Computed values

According to r²SCAN, magnesium sesquicarbide [C2/m] has a cell volume V of 108.4 Å³ and a number of formula units Z of 2.
At the PET-OMAD-S (machine-learned potential) level, Pb2Sn4Se5Te [P3m1] shows a cell volume V of 333.1 Å³, a number of atoms in the cell of 12 and a volume per atom of 27.76 Å³.
According to PBE+D3(BJ), Re1 Se6 Sn1 W1 [Cm] has a cell volume V (Z = 2) of 385.2 Å³ and a volume per atom of 21.40 Å³.
At the r²SCAN level, Cu2 Ga2 Sc1 Y1 [P-3m1] shows a cell volume V (6 atoms) of 106.6 Å³.
At the HSE06+D3(BJ) level, S2 Se2 Sn1 Zr1 [Cm] shows a cell volume V of 278.7 Å³ and a number of atoms in the cell of 12.
At the r²SCAN level, Ga1 Li1 Mg2 S4 [I-42m] shows a cell volume V of 343.2 Å³ and a number of atoms in the cell of 16.
According to rVV10, PbWS2Se2 [C2/m] has a cell volume V of 300.8 Å³ and a number of formula units Z of 2.
At the BEEF-vdW level, Al3 Cu2 Sr1 [P6/mmm] shows a cell volume V of 110.3 Å³ and a number of atoms in the cell of 6.
According to optPBE-vdW, PtSSe [C2/m] has a cell volume V of 270.6 Å³ and a number of formula units Z of 4.
At the Stillinger-Weber (force field) level, ZnHg4SSe4 [Imm2] shows a cell volume V of 527.4 Å³ and a number of formula units Z of 2.
At the GGA-PBEsol level, B2 Fe1 Mn1 [P2_1/m] shows a cell volume V of 63.40 Å³, a number of formula units Z of 2 and a volume per atom of 7.925 Å³.
According to PET-OMat-S (machine-learned potential), Ge1 Sn4 Te5 [R-3m] has a cell volume V (hexagonal axes) of 949.1 Å³ and a number of formula units Z of 3.
At the r²SCAN level, N3 Sr3 Ta1 [Cmcm] shows a cell volume V of 562.5 Å³, a number of formula units Z of 4 and a volume per atom of 20.09 Å³.
At the r²SCAN level, Hf3ZrN [Cm] shows a cell volume V of 376.4 Å³, a number of formula units Z of 4 and a volume per atom of 18.82 Å³.
At the HSEsol level, Ca1 Eu1 Ge6 Pd1 Pt1 [Amm2] shows a cell volume V (Z = 2) of 389.5 Å³.
According to r2SCAN+U, Ca2 Ir1 Mn1 O6 [C2/m] has a cell volume V (Z = 2) of 223.0 Å³.